| Compound | Space group | System | experiment | Functional | Remark | Result |
|---|---|---|---|---|---|---|
| C4H4Mn3O10P2 | P-1 | - | - | r²SCAN+U+rVV10 | - | TCW -17 K |
| Bi3O7Sn | C2221 | - | - | r²SCAN | - | bandgap pressure coefficient αP 1.5 meV/GPa; computed ∂Eg/∂(ln V) -0.19 eV; computed change in the smallest direct energy gap per unit volumetric strain -0.30 eV; volume dependence of the magnetic moment, ∂ln m/∂ln V 0.64; hydrostatic bulk modulus 126 GPa |
| ClEuF | P4/nmm | uniaxial strain ∥ [001]: -1% | - | GGA-PBEsol | - | largest atomic spin magnetic moment 6.672 μB; E_strained − E_unstrained 0.401 meV atom⁻¹; applied uniaxial stress (σ > 0 for tension) -0.573 GPa |
| BeCd3SeTe3 | R3m | - | - | HSE | - | mean atomic volume 30.7 Å³/atom |
| CoCrS3 | P21/m | 600 K | - | r²SCAN | - | phonon thermal conductivity 5.6 W m-1 K-1; lattice thermal conductivity without isotope scattering 5.6 W m-1 K-1; lattice contribution to the thermal conductivity with 100 nm grains 4.1 W m-1 K-1; lattice contribution to the thermal diffusivity 2.3 mm²/s; volumetric specific heat at constant volume 2.45 MJ/(m³ K); anharmonic phonon line width in % of frequency (heat-capacity-weighted average) 1.7 |
| half-Heusler lithium zinc antimonide | - | - | - | r²SCAN | - | vibrational free energy at 50 K 32 meV atom⁻¹; vibrational free energy at 100 K 27 meV atom⁻¹; vibrational free energy at 200 K 7 meV atom⁻¹; vibrational free energy at 298 K -24 meV atom⁻¹; vibrational free energy at 600 K -162 meV atom⁻¹; vibrational free energy at 1000 K -403 meV atom⁻¹ |
| AlBr6LiRb2 | P-3m1 | - | - | HSE | - | computed minimum vertical gap between the valence and conduction bands 4.34 eV; computed band gap with SOC 4.31 eV |
| MnO5Te2 | Pbcn | - | - | r²SCAN+U | - | thermal pressure slope ∂Pth/∂T along a at room temperature 1.3 MPa/K; ∂Pb/∂T at constant strain at room temperature 1.3 MPa/K; c-axis thermal pressure coefficient at room temperature 1.8 MPa/K |
| MnCuAl2 | P4/mmm | - | - | r²SCAN | - | calculated density 5.35 g/cm³; formation energy with respect to competing phases 6 meV atom⁻¹; DOS at the Fermi level 0.35 per eV per atom |
| double perovskite La2MnO6Ti | - | - | - | r²SCAN+U | - | root-mean-square displacement of La along one axis at 0 K 0.034 angstrom; root-mean-square displacement of Mn along one axis at 0 K 0.041 angstrom; root-mean-square displacement of Ti along one axis at 0 K 0.038 angstrom; root-mean-square displacement of O along one axis at 0 K 0.059 angstrom |
| C8H4N4O2Pb | C2221 | conduction electrons | - | HSE06+SOC | The electrons are so heavy that they may hop rather than move in bands, which the calculation assumes | maximum PF/τ at room temperature 3.7 ×10¹⁰ W/(m K² s); maximum PF/τ at 600 K 3.3 ×10¹⁰ W/(m K² s); maximum PF/τ at 900 K 3.3 ×10¹⁰ W/(m K² s) |
| CuSeTl | P4/nmm | - | - | LDA | without LO-TO splitting | highest Γ-point phonon frequency 172 cm^-1 |
| AsInS3 | Pnma | substitutional Mg impurity at the In site, in the growth regime where the defect forms most readily | - | r²SCAN+rVV10 with HSE06 band edges | - | defect formation energy at the valence band maximum (q = +1) 0.44 eV; defect formation energy at the valence band maximum (q = -1) 1.76 eV |
| CaCu6Mg6 | Immm | - | - | r²SCAN | - | ΔEf -0.08 eV atom⁻¹ |
| Ba2CuGe4Zn3 | P-4m2 | - | - | r²SCAN | - | ΔEf -0.39 eV atom⁻¹ |
| FrGdMo2O8 | P2/c | - | - | r²SCAN+U | - | distance between the nearest molybdenum and oxygen atoms 1.72 angstrom; distance between the nearest gadolinium and oxygen atoms 2.32 angstrom; distance between the nearest francium and oxygen atoms 3.18 angstrom |
| Li2Mo3N6V | P63/mcm | double counting: following, bands: r2scan, kelvin: 600 | - | r²SCAN+DMFT at 600 K | - | magnetic-ion character at the poorer band edge in DMFT, set to 0 if gapless or if a wide band determines the gap 0.00 % |
| Ca2H6Ru | Fm-3m | (111) surface plane, 8.2 Å thin film | - | LDA | - | surface ionization potential 4.06 eV |
| NbTa2Te6 | C2/m | - | - | r²SCAN+rVV10 | - | CIELAB lightness 68; CIE 1976 a* coordinate 0.00; yellowness (b*) 3; C* (CIELAB color) 3 |
| Ag2Cl6InNa | R3 | - | - | HSE | - | computed E_gap 3.47 eV |
| Sr3Cu3Zn2 | Cmcm | - | - | r²SCAN | - | width of the hyperbolic region 0.00 eV; mean imaginary dielectric constant ε₂ due to interband transitions at wavelengths of 800 to 2500 nm 42 |
| Ba3Fe2RuSe9 | P-3m1 | - | - | LDA | - | total magnetic moment per atom 0.60 μ_B/atom |
| In2O6Zn3 | R3m | - | In2O6Zn3 (lamellar, wurtzite-type ZnO slabs interspersed with InO3 lamella, R-3m): band gap = 2.6 eV | HSE | - | computed minimum vertical gap between the valence and conduction bands 2.23 eV; computed band gap with SOC 2.21 eV |
| Ni2Ta | I4/mmm | - | - | r²SCAN, for the best-conducting or the mean polarisation | - | ħω at interband Im ε = 1 (best-conducting or mean polarization) 0.36 eV |